First-principles data

Mg2Se4TeZn3 (space group Imm2), at 2 GPa; DFT (PBEsol); calculated Eg (direct) 1.354 eV
O12UY6 (space group R-3); PBEsol+U+D3(BJ)-ATM; calculated Eg (direct) 3.055 eV